{"compound": "monoclinic Sn3V4Nb2C3", "space_group": "No. 15", "method": "r2SCAN", "modulus of the V atomic spin moment with SO coupling [μB]": 0.74}
{"compound": "orthorhombic Au4AgTi", "space_group": "No. 47", "method": "r2SCAN", "modulus of the Ti atomic spin moment with SO coupling [μB]": 0.66, "total spin magnetic moment with spin-orbit coupling [μB per formula unit]": 0.85}
{"compound": "tetragonal Ba4Sb2N", "space_group": "No. 139", "method": "r2SCAN+rVV10", "modulus of the N atomic spin moment with SO coupling [μB]": 0.66, "total spin magnetic moment with spin-orbit coupling [μB per formula unit]": 0.72}
{"compound": "tetragonal NpY4S5", "space_group": "No. 139", "method": "r2SCAN", "modulus of the Np atomic spin moment with SO coupling [μB]": 3.40}
{"compound": "monoclinic Ti2NiTe4", "space_group": "No. 12", "method": "r2SCAN", "modulus of the Ni atomic spin moment with SO coupling [μB]": 0.69, "modulus of the Ti atomic spin moment with SO coupling [μB]": 0.48, "total spin magnetic moment with spin-orbit coupling [μB per formula unit]": 0.12}
{"compound": "tetragonal Heusler CoRh2Sb", "method": "r2SCAN", "modulus of the Rh atomic spin moment with SO coupling [μB]": 0.19, "modulus of the Co atomic spin moment with SO coupling [μB]": 1.97, "total spin magnetic moment with spin-orbit coupling [μB per formula unit]": 2.21}
{"compound": "tetragonal CoFr3Cl5", "space_group": "No. 140", "method": "r2SCAN+U+rVV10", "modulus of the Co atomic spin moment with SO coupling [μB]": 2.57, "total spin magnetic moment with spin-orbit coupling [μB per formula unit]": 3.00}
{"compound": "trigonal IrNiAgF6", "space_group": "No. 163", "method": "r2SCAN+U", "modulus of the Ni atomic spin moment with SO coupling [μB]": 1.74}
{"compound": "Fr2CeAgCl6", "space_group": "Fm-3m", "method": "r2SCAN+U", "modulus of the Ce atomic spin moment with SO coupling [μB]": 0.98, "total spin magnetic moment with spin-orbit coupling [μB per formula unit]": 0.99}
{"compound": "monoclinic NpHBr5", "space_group": "No. 15", "method": "r2SCAN+rVV10", "modulus of the Np atomic spin moment with SO coupling [μB]": 2.80, "total spin magnetic moment with spin-orbit coupling [μB per formula unit]": 2.88}
{"compound": "trigonal PuPtMgO6", "space_group": "No. 163", "method": "r2SCAN", "modulus of the Pu atomic spin moment with SO coupling [μB]": 1.96}
{"compound": "monoclinic Ga4MnHgSe8", "space_group": "No. 5", "method": "r2SCAN+rVV10", "modulus of the Mn atomic spin moment with SO coupling [μB]": 4.29}
{"compound": "Rb2OsF6", "space_group": "P-3m1", "method": "r2SCAN", "modulus of the Os atomic spin moment with SO coupling [μB]": 0.93}
{"compound": "tetragonal Pt12Pd3Fe", "space_group": "No. 123", "method": "r2SCAN", "modulus of the Fe atomic spin moment with SO coupling [μB]": 3.54, "modulus of the Pd atomic spin moment with SO coupling [μB]": 0.11, "total spin magnetic moment with spin-orbit coupling [μB per formula unit]": 5.66}
{"compound": "cubic IrRuMnTi", "space_group": "No. 216", "method": "r2SCAN", "modulus of the Mn atomic spin moment with SO coupling [μB]": 3.77, "modulus of the Ru atomic spin moment with SO coupling [μB]": 0.25, "modulus of the Ir atomic spin moment with SO coupling [μB]": 0.17}
{"compound": "orthorhombic Ir5Fe", "space_group": "No. 65", "method": "r2SCAN", "modulus of the Fe atomic spin moment with SO coupling [μB]": 3.18}
{"compound": "orthorhombic NiCmO3", "space_group": "No. 62", "method": "r2SCAN+U", "modulus of the Ni atomic spin moment with SO coupling [μB]": 1.30, "absolute local spin moment on curium including SOC [μB]": 6.07, "total spin magnetic moment with spin-orbit coupling [μB per formula unit]": 7.83}
{"compound": "triclinic MgNi2Fe3SbP6O24", "space_group": "No. 1", "method": "r2SCAN+U", "modulus of the Ni atomic spin moment with SO coupling [μB]": 1.74, "total spin magnetic moment with spin-orbit coupling [μB per formula unit]": 1.00}
{"compound": "orthorhombic BiSn5Au4", "space_group": "No. 71", "method": "r2SCAN", "modulus of the Bi atomic spin moment with SO coupling [μB]": 0.00}
{"compound": "monoclinic AuPd4Mn", "space_group": "No. 12", "method": "r2SCAN", "modulus of the Mn atomic spin moment with SO coupling [μB]": 4.26}
{"compound": "CsCdCmTe3", "space_group": "Cmcm", "method": "r2SCAN+rVV10", "absolute local spin moment on curium including SOC [μB]": 6.68}
{"compound": "tetragonal PtEu2N2", "space_group": "No. 139", "method": "r2SCAN", "modulus of the Eu atomic spin moment with SO coupling [μB]": 6.24, "modulus of the Pt atomic spin moment with SO coupling [μB]": 0.28, "modulus of the N atomic spin moment with SO coupling [μB]": 0.34, "total spin magnetic moment with spin-orbit coupling [μB per formula unit]": 11.99}
{"compound": "rhombohedral PuLa3K3O8", "space_group": "No. 166", "method": "r2SCAN", "modulus of the Pu atomic spin moment with SO coupling [μB]": 3.37, "total spin magnetic moment with spin-orbit coupling [μB per formula unit]": 3.83}
{"compound": "orthorhombic MoUB4", "space_group": "No. 55", "method": "r2SCAN", "modulus of the U atomic spin moment with SO coupling [μB]": 1.23}
{"compound": "Ta5VMn4", "space_group": "P4/mmm", "method": "r2SCAN", "modulus of the V atomic spin moment with SO coupling [μB]": 0.67}
{"compound": "Yb5Ru2O12", "space_group": "C2/m", "method": "r2SCAN", "modulus of the Yb atomic spin moment with SO coupling [μB]": 0.83, "modulus of the Ru atomic spin moment with SO coupling [μB]": 1.31, "total spin magnetic moment with spin-orbit coupling [μB per formula unit]": 0.40}
{"compound": "monoclinic Fe2Bi5O12", "space_group": "No. 12", "method": "r2SCAN", "modulus of the Fe atomic spin moment with SO coupling [μB]": 3.41}
{"compound": "tetragonal ZnPt12Co3", "space_group": "No. 123", "method": "r2SCAN", "modulus of the Co atomic spin moment with SO coupling [μB]": 2.28, "total spin magnetic moment with spin-orbit coupling [μB per formula unit]": 8.73}
{"compound": "cubic Eu3Sb5O12", "space_group": "No. 217", "method": "r2SCAN", "modulus of the Eu atomic spin moment with SO coupling [μB]": 5.93, "total spin magnetic moment with spin-orbit coupling [μB per formula unit]": 17.93}
{"compound": "monoclinic NbNp3U2N6", "space_group": "No. 12", "method": "r2SCAN", "modulus of the U atomic spin moment with SO coupling [μB]": 0.32, "modulus of the Np atomic spin moment with SO coupling [μB]": 2.68, "modulus of the Nb atomic spin moment with SO coupling [μB]": 0.17, "total spin magnetic moment with spin-orbit coupling [μB per formula unit]": 10.16}
{"compound": "monoclinic UCr2K2Te6", "space_group": "No. 12", "method": "r2SCAN+rVV10", "modulus of the Cr atomic spin moment with SO coupling [μB]": 3.22, "modulus of the U atomic spin moment with SO coupling [μB]": 2.04, "total spin magnetic moment with spin-orbit coupling [μB per formula unit]": 7.94}
{"compound": "Cs3K2IrO6", "space_group": "C2/m", "method": "r2SCAN", "modulus of the Ir atomic spin moment with SO coupling [μB]": 0.70, "total spin magnetic moment with spin-orbit coupling [μB per formula unit]": 1.85}